When Co4Ti3Mn (Im-3m, No. 229) is calculated with r2SCAN+rVV10, the unit-cell volume (16 atoms) is 203.7 Å³ and the volume per atom is 12.73 Å³.

We ran MACE-MPA-0 (machine-learned potential) on CoAg2AuIn2 (P-4m2, No. 115) and found that its volume of the conventional unit cell (6 atoms) is 115.6 Å³.

We ran r2SCAN on ScHfPd4Si2 (Amm2, No. 38) and found that its volume of the conventional unit cell (16 atoms) is 253.3 Å³ and its volume per atom is 15.83 Å³.

We ran PBEsol on Nb2CoCu (Pm) and found that its cell volume (4 atoms) is 56.11 Å³.

We ran HSE12 on BeZn2CdSeTe3 (Pm, No. 6) and found that its cell volume is 216.4 Å³ and its number of atoms in the cell is 8.

We ran r2SCAN+rVV10 on YZnSbTe (P3m1) and found that its cell volume V is 116.2 Å³ and its number of atoms in the cell is 4.

We ran HISS on ZnIn2GeN4 (I-42m) and found that its volume of the unit cell (Z = 2) is 208.9 Å³ and its volume per atom is 13.06 Å³.

We ran LDA on Sr3PdAl3Ge2 (P-62m, No. 189) and found that its volume of the unit cell (9 atoms) is 196.0 Å³.

We ran PBEsol on D022 NbAl3 and found that its unit-cell volume (Z = 2) is 125.2 Å³.

When Mg2RhH4 (Immm, No. 71) is calculated with r2SCAN, the cell volume (Z = 2) is 149.2 Å³.

When TlIn3P2Bi2 (C2) is calculated with r2SCAN, the unit cell volume is 511.8 Å³ and the number of atoms in the cell is 16.

We ran HSE06 on Pb3Zn4Se7 (Cm, No. 8) and found that its unit cell volume is 811.7 Å³ and its number of formula units Z is 2.